Simulation summary

Calculations on Mg₂RuRhAs₂ in Ibam, No. 72 with r2SCAN yield an interband ε_2 at 3 eV of 12 and an interband ε_2 at 5 eV of 10.
Calculations on Cd₂STe in I4̄2d, No. 122 with PBEsol yield an electron effective mass m* of 0.07 m0.
With HSE06, we obtain for Mg4VO5 in R-3m a calculated bandgap energy of 3.26 eV.
Calculations on Zr on Sc's site in Cs2LiScCl6 in R-3m (site 3b at 0 0 0.5, in the growth that favours it most) with r²SCAN+rVV10 with HSE06 band edges (remark: further charges may be stable) yield a defect formation energy at mid-gap of -1.11 eV.
Calculations on Sc3IrCu in Cmcm with r2SCAN yield an average net Bader charge per Sc atom of 1.33 e, an average net Bader charge per Ir atom of -2.69 e and an average net Bader charge per Cu atom of -1.30 e.
With r2SCAN, we obtain for La₅In₂ (312̄) in C2/c, No. 15 a work function φ of 3.08 eV.
With r2SCAN, we obtain for sodalite-type Ca₄Al₆O₁₃ a static dielectric constant ε_0 of 6.3.
Calculations on Mg₈SnSi₃O₁₆ in Pm, No. 6 with rigid-ion Morse (force field) yield a lowest ω_opt(Γ) (< 0 if imaginary) of 34.14 cm⁻¹.
With HSE06, we obtain for chlorine substituting for oxygen in TiNb₃O₆ in R3̄, No. 148 (at (0.08, 0.24, 0.17), Wyckoff 18f) a (+/0) level relative to the valence band maximum of 1.01 eV and a donor ionization energy (+/0) of 0.35 eV.
Calculations on K₅Pb₃CuI₁₂ in Pm, No. 6 with HSEsol yield a cell volume per atom of 46.3 Å^3/atom.
With r2SCAN, we obtain for Ti6BiN in R-3m an unscreened intraband plasma energy of 2.55 eV, a smallest eigenvalue of the unscreened plasma frequency tensor of 2.23 eV, a lowest plasmon frequency of 16.01 eV, a percentage of solar radiation absorbed by an opaque slab of 44 %, a daylight transmission at 10 nm thickness of 17 % and an energy width ΔE of the hyperbolic window of 0.00 eV.
Calculations on BiRh₃S₆ in P3̄1c, No. 163 with r²SCAN+rVV10 yield a modulus of elasticity in shear of 37 GPa and a tensile modulus of 96 GPa.
With HSE06 with spin–orbit coupling, we obtain for electrons in Mg₂TeO₅ in C2/c, No. 15 a maximum PF/τ at 300 K of 2.7 ×10¹⁰ W/(m K² s), a maximum PF/τ at 600 K of 7.4 ×10¹⁰ W/(m K² s) and a maximum PF/τ at 900 K of 13 ×10¹⁰ W/(m K² s).
Calculations on a neutral Pd vacancy in ZrRhPdAu in Pmmm (32-atom cell) with HSE06 (remark: doubtful: the average over energy may be far from the value at the Fermi level itself, and can even change the other way) yield a density of states N(E) averaged over approximately E_F ± 0.4 eV of 0.285 states/eV per atom.
Calculations on Ru₃CoNiAl₅ in P4mm, No. 99 with TM yield a density of states N(E) averaged over approximately E_F ± 0.2 eV of 0.546 states/eV per atom.
With PBEsol, we obtain for NiCu₃ (110) in P4/mmm, No. 123 (d_slab = 8.8 Å) a surface energy σ of 2.07 J/m².